DFT results

1. HfAuGa [P-6m2, No. 187]: r²SCAN (remark: doubtful: the cell's symmetry or starting geometry may have kept it from a lower structure) unit cell volume 106.8 Å³, number of formula units Z 2
2. polonium(IV) oxide [Fm-3m, No. 225]: PBEsol unit cell volume 161.6 Å³, number of formula units Z 4
3. palladium monoselenide [Fm-3m, No. 225]: r2SCAN+rVV10 unit cell volume 143.1 Å³, number of formula units Z 4
4. NaTa3N5 [Cmcm]: r²SCAN unit cell volume (36 atoms) 423.4 Å³